First-principles data

Calculations on Ge–Sb–Te glass (24 at.% Ge, 8 at.% Sb and 68 at.% Te) with r2SCAN+rVV10 (remark: a learned potential made the glass) yield a density of 5.49 g/cm³.
Calculations on LaNi<sub>2</sub>ZnAl<sub>4</sub> in Immm, orthorhombic with r2SCAN meta-GGA yield a shear modulus of 58.3 GPa, a Young's modulus of 146 GPa, a Poisson ratio of 0.25, a density of 5.29 g/cm³, a hydrostatic bulk modulus of 95.9 GPa and a universal anisotropy index of 0.33.
Calculations on H<sub>3</sub>SBr in R3m, rhombohedral (uniaxial strain ∥ [1-100]: +1.5%) with HSE06+D3 yield a lattice constant a of 5.548 Å, a lattice constant c of 8.954 Å, a density of 2.420 g/cm³, a mean distance to the nearest neighbour of 1.554 Å, a shortest distance from H to its first shell of neighbours of 1.382 Å and a longest distance from H to its first shell of neighbours of 1.385 Å.
Calculations on CuHg2GaSe4 in I-42m with r2SCAN+rVV10 yield a mean phonon frequency of 128 cm-1, a Debye temperature of the mean phonon frequency of 245 K, a widest phonon gap of 14 cm-1, a zero point energy of 23.8 meV/atom and an isochoric specific heat at 298 K of 0.225 J/(g K).
With r2SCAN meta-GGA, we obtain for MgAs<sub>2</sub>O<sub>6</sub> in P-31m, trigonal (temperature: 300) a lattice thermal conductivity along c at 300 K by the Boltzmann equation in r2SCAN of 9.38 W/(m K).
Calculations on Hf<sub>3</sub>GaC in Cmcm, orthorhombic with r2SCAN meta-GGA yield a highest mode slope of 4.7 cm-1/GPa, a highest mode Gruneisen parameter of 1.22, a least Gruneisen parameter of modes from 50 cm-1 of 0.9 and a bulk modulus of 155 GPa.
Calculations on rhombohedral Al4C3 in R-3m with r2SCAN with spin–orbit coupling yield a undoped conductivity over relaxation time (900 K) of 0.00054 ×10¹⁸ per Ω m s.
Calculations on Ga<sub>2</sub>TiO<sub>5</sub> in Cmcm, orthorhombic with HSE06 hybrid DFT yield a calculated smallest direct gap of 4.683 eV and a median energy of the optical transitions of 9.073 eV.
With r2SCAN with HSE06 band edges, we obtain for a N<sub>O</sub> center in Bi<sub>3</sub>SbO<sub>7</sub> in P-1, triclinic (Wyckoff position 2i (0.09, 0.93, 0.27)) an emission width at 300 K (electron capture at charge 0) of 0.51 eV.
With r2SCAN, harmonic, we obtain for LiNbO3-type magnesium metastannate a lowest optical phonon at Γ (negative if imaginary) by r2SCAN of 195 cm⁻¹, a highest phonon at Γ without the LO shift by r2SCAN of 699 cm⁻¹, a lowest phonon among the waves that double the cell (negative if imaginary) by r2SCAN of 119 cm⁻¹, a most imaginary phonon (negative, or 0 if there is none) by r2SCAN of 0 cm⁻¹, a top of the phonon spectrum by r2SCAN of 728 cm⁻¹ and a mean phonon frequency by r2SCAN of 386 cm⁻¹.
With r2SCAN meta-GGA, we obtain for BaZnSn<sub>2</sub> in Cmcm, orthorhombic a plasma frequency of 3.88 eV, a rms Fermi velocity of 7.70 ×10⁵ m/s, a resistivity times mean free path of 28.0 ×10⁻¹⁶ Ω m², a lowest plasma frequency of 2.10 eV, a highest plasma frequency of 4.55 eV and a resistivity times mean free path along best axis of 21.4 ×10⁻¹⁶ Ω m².
Calculations on Ca<sub>2</sub>SiO<sub>3</sub>Cl<sub>2</sub> in I4/m, tetragonal with r2SCAN meta-GGA yield a field gradient Vzz (Ca) of 3.82 ×10²¹ V/m², a field gradient's asymmetry (Ca) of 0.57, a quadrupole coupling size (Ca) of 3.77 MHz, a highest NQR line (Ca) of 0.780 MHz, a field gradient Vzz (Si) of -5.06 ×10²¹ V/m² and a field gradient's asymmetry (Si) of 0.30.
With r2SCAN meta-GGA, we obtain for Mg<sub>8</sub>Pd in I4/mmm, tetragonal a mean Bader charge (Pd) of -4.57 e.
With r2SCAN+rVV10, we obtain for Ba<sub>2</sub>MgUSe<sub>5</sub> in Cmc2<sub>1</sub>, orthorhombic an energy of formation of -1.93 eV per atom.
With r2SCAN meta-GGA, we obtain for MgNb4O10 in P1 a density of 5.21 g/cm³, an energy above competing phases of 73 meV/atom and a cohesive energy of 6.54 eV/atom.
With HSE06 hybrid DFT, we obtain for TmBiO<sub>3</sub> in R3c, rhombohedral (remark: 4f moments left out) a net moment of 0.00 μB per atom.
With r2SCAN meta-GGA, we obtain for AgCd<sub>2</sub>AlO<sub>4</sub> in I-42m, tetragonal a bulk modulus of 113 GPa.
With r2SCAN meta-GGA, we obtain for a Mn<sub>4</sub>Co<sub>3</sub>(11-20) slab in R-3, rhombohedral (terminated by a half-occupied layer of Mn over MnCo) a surface energy of 2.51 J/m².
With r2SCAN with HSE06 band edges, we obtain for a Zr<sub>Te</sub> center in CaZr<sub>2</sub>TeO<sub>8</sub> in Cmmm, orthorhombic (under the most favorable growth conditions for the defect) (remark: further charges may be stable) a formation energy with Fermi level in mid gap of 1.93 eV.
With r2SCAN meta-GGA, we obtain for BaNi2Si in Pmmn an interband ε2 (0.5 eV) of 15, an interband ε2 (0.75 eV) of 19, an interband ε2 (1 eV) of 24, an interband ε2 (1.25 eV) of 23, an interband ε2 (1.5 eV) of 20 and an interband ε2 (2 eV) of 16.
Calculations on Ca3GaP3 in Cmce (at 300 K) with r2SCAN meta-GGA yield a lattice thermal conductivity of 2.8 W/(m K), an isotopically pure lattice thermal conductivity of 2.8 W/(m K), a lattice thermal conductivity in 100 nm grains of 1.8 W/(m K), a lattice thermal diffusivity of 1.7 mm²/s, an isochoric heat capacity of 1.64 MJ/(m³ K) and a heat capacity weighted anharmonic linewidth percent of frequency of 2.1.
With r2SCAN meta-GGA, we obtain for ScNiAl<sub>3</sub> in P2<sub>1</sub>/m, monoclinic a states at the Fermi level of 0.41 per eV per atom.
Calculations on potassium hydrogen phosphoramidate (KPO<sub>3</sub>NH<sub>3</sub>) in P2<sub>1</sub>/c, monoclinic with r2SCAN meta-GGA yield an electrons per atom (filled shells, N 2p) of 4.3, a band centre from the valence band top (filled shells, N 2p) of -6.21 eV, an electrons per atom (filled shells, H 1s) of 0.5 and a band centre from the valence band top (filled shells, H 1s) of -6.96 eV.
With HSE06 with spin–orbit coupling, we obtain for mobile electrons in Ag<sub>2</sub>CdSnS<sub>4</sub> in Pm, monoclinic a highest power factor over relaxation time (300 K) of 1.5 ×10¹⁰ W/(m K² s), a highest power factor over relaxation time (600 K) of 6.0 ×10¹⁰ W/(m K² s) and a highest power factor over relaxation time (900 K) of 12 ×10¹⁰ W/(m K² s).
Calculations on Zr4BiSbP2 in P-6m2 with r2SCAN meta-GGA yield a mean interband ε2 from 800 to 2500 nm of 34.
With r2SCAN+rVV10, we obtain for Y6Bi5Se in C2/m an interband ε2 (0.5 eV) of 1.3, an interband ε2 (0.75 eV) of 0.80, an interband ε2 (1 eV) of 3.3, an interband ε2 (1.25 eV) of 7.5, an interband ε2 (1.5 eV) of 8.7 and an interband ε2 (2 eV) of 12.
Calculations on ScSeS in P-1 (at 600 K) with r2SCAN meta-GGA yield a lattice thermal conductivity (a) of 1.6 W/(m K), a lattice thermal conductivity (b) of 1.6 W/(m K) and a lattice thermal conductivity (c) of 1.3 W/(m K).
Calculations on FeCoGa<sub>2</sub> in P4/mmm, tetragonal with r2SCAN meta-GGA yield an absorption of a small sphere in water (400 to 700 nm) of 13 μm²/μm³ and an absorption of a small sphere in water (700 to 1350 nm) of 3.4 μm²/μm³.
With WC, we obtain for RbVOBrCl3 in P1 (remark: doubtful: it includes the strain energy of another functional's geometry) an energy of formation of -1.58 eV per atom.
Calculations on a Si<sub>Al</sub> center in ZrAlO glass (atomic ratio Zr:Al:O = 18.2:18.2:63.6) with HSE06 hybrid DFT (remark: this method failed its lab check; a learned potential made the glass; the carrier often lies away from the defect) yield a standard deviation over sites of the transition level above valence band (+1/0) of 0.16 eV, a standard deviation over sites of the transition level above valence band (0/-1) of 0.35 eV and a standard deviation over sites of the transition level above valence band (+1/-1) of 0.19 eV.
With r2SCAN meta-GGA, we obtain for Ca3Rh4Ga4 in I-43m a unscreened plasma energy of free electrons of 2.00 eV, a lowest plasmon of 11.65 eV, a plasmonic quality −ε1/ε2 at 633 nm of 0.38, a sunlight absorbed by an opaque piece of 42 %, a daylight through a 10 nm film of 37 % and a mean interband ε2 from 800 to 2500 nm of 43.
Calculations on Mg<sub>6</sub>NiAg<sub>5</sub> in Immm, orthorhombic with r2SCAN meta-GGA yield an absorption of a small sphere in water (400 to 700 nm) of 13 μm²/μm³ and an absorption of a small sphere in water (700 to 1350 nm) of 3.5 μm²/μm³.